First-principles data

## Na2BeO2 (Ibam), species: H2O Na
DFT (r2SCAN) results
energy given off on taking up H2O: 1.73 eV per molecule
mass that the first step takes up as H2O: 20.7 %
energy given off on taking up solid Na: 0 eV per Na atom
mass that the first step takes up as Na: 0.0 %